TiVP [Pnma] was studied in PBE, where its volume of the unit cell (Z = 4) equals 163.2 Å³ and its volume per atom equals 13.60 Å³.

Within PBE, rock-salt rubidium chloride is found to have a volume of the unit cell of 302.6 Å³ and a number of formula units Z of 4.

AgCuGa2O4 [P-6m2] was studied in r2SCAN-L, where its volume of the unit cell equals 93.05 Å³ and its number of formula units Z equals 1.

Within r2SCAN+SOC, Y6C2NO3 [C2/m] is found to have a volume of the unit cell of 357.8 Å³ and a number of formula units Z of 2.

cesium hexachloroprotactinate(IV) (Cs2PaCl6) [Fm-3m] was studied in r2SCAN+rVV10, where its volume of the unit cell equals 1175 Å³ and its number of atoms in the cell equals 36.

HfNbN2 [P-6m2] was studied in PET-MAD-S 1.6 (machine-learned potential), where its volume of the unit cell (Z = 1) equals 44.22 Å³ and its volume per atom equals 11.06 Å³.

HfNi2Cu [I-4m2] was studied in LDA, where its volume of the unit cell equals 99.32 Å³ and its number of atoms in the cell equals 8.

VMo2B2 [P4/mbm] was studied in r2SCAN-L, where its volume of the unit cell equals 108.7 Å³ and its number of formula units Z equals 2.

Li2PbF6 [P-31m] was studied in PBE, where its volume of the unit cell (Z = 1) equals 108.0 Å³ and its volume per atom equals 12.00 Å³.

La2AgAuIn2Ga4 [C2] was studied in HSE06, where its volume of the unit cell (20 atoms) equals 445.2 Å³ and its volume per atom equals 22.26 Å³.

Within rSCAN, hexagonal rhenium diboride is found to have a volume of the unit cell (6 atoms) of 54.31 Å³ and a volume per atom of 9.052 Å³.

CsInO2 [I-42d] was studied in r2SCAN, where its volume of the unit cell equals 336.5 Å³, its number of atoms in the cell equals 16 and its volume per atom equals 21.03 Å³.

Within PBEsol, ZrTiSi4 [Amm2] is found to have a volume of the unit cell of 183.5 Å³, a number of formula units Z of 2 and a volume per atom of 15.29 Å³.

Cd2SeTe [P3m1] was studied in PBE, where its volume of the unit cell equals 130.7 Å³, its number of formula units Z equals 1 and its volume per atom equals 32.68 Å³.

Within CHGNet 0.3.0 (machine-learned potential), defect chalcopyrite cadmium gallium telluride is found to have a volume of the unit cell of 477.7 Å³ and a number of formula units Z of 2.

Au2TlBiCl6 [R-3] was studied in r2SCAN (remark: doubtful: it relaxed to a cell whose proportions differ from the given one's by over 8%), where its volume of the unit cell (hexagonal axes, 30 atoms) equals 919.5 Å³.

Within mBEEF, Hf6CuGa2 [P-62m] is found to have a volume of the unit cell of 169.5 Å³ and a number of atoms in the cell of 9.

Within GFN1-xTB (tight binding), β-tin Ge [I41/amd] is found to have a volume of the unit cell (4 atoms) of 76.82 Å³ and a volume per atom of 19.21 Å³.

Tb2MgCu6Al9 [P6/mmm] was studied in PBEsol, where its volume of the unit cell equals 286.6 Å³, its number of formula units Z equals 1 and its volume per atom equals 15.92 Å³.

Within r2SCAN+D3(BJ), C13H10N4Se5 [C2] is found to have a volume of the unit cell (64 atoms) of 798.4 Å³ and a volume per atom of 12.47 Å³.

CuS2 [P-3] was studied in r2SCAN, where its volume of the unit cell (18 atoms) equals 324.5 Å³ and its volume per atom equals 18.03 Å³.

Within PBEsol, Ta4Rh9Pt7 [P4/mmm] is found to have a volume of the unit cell of 584.0 Å³, a number of formula units Z of 2 and a volume per atom of 14.60 Å³.

lanthanum nickel dicarbide (LaNiC2) [Amm2] was studied in WC, where its volume of the unit cell equals 108.6 Å³ and its number of atoms in the cell equals 8.

Within vdW-DF, GeC3 [Imm2] is found to have a volume of the unit cell of 147.3 Å³ and a number of atoms in the cell of 16.

La3MgBi5 [P63/mcm] was studied in r2SCAN+rVV10, where its volume of the unit cell equals 544.5 Å³ and its number of formula units Z equals 2.

CdHg2S3 [P3m1] was studied in PBEsol, where its volume of the unit cell (6 atoms) equals 151.5 Å³.

Within r2SCAN, ScNiAl [Pnma] is found to have a volume of the unit cell (12 atoms) of 189.1 Å³ and a volume per atom of 15.76 Å³.

Ni3PtAu2Cu9 [Cm] was studied in EAM (force field), where its volume of the unit cell equals 380.9 Å³, its number of atoms in the cell equals 30 and its volume per atom equals 12.70 Å³.

Mg3Hf2Ru [P4/mmm] was studied in PBEsol, where its volume of the unit cell equals 120.1 Å³, its number of formula units Z equals 1 and its volume per atom equals 20.02 Å³.

LiZnNiF6 [Cmmm] was studied in r2SCAN+U, where its volume of the unit cell equals 383.4 Å³ and its number of atoms in the cell equals 36.

MnP-type iron monoarsenide was studied in PBE, where its volume of the unit cell equals 108.3 Å³ and its number of atoms in the cell equals 8.

silver iron oxide (AgFeO2) [Cmcm] was studied in PBE, where its volume of the unit cell equals 202.7 Å³ and its number of formula units Z equals 4.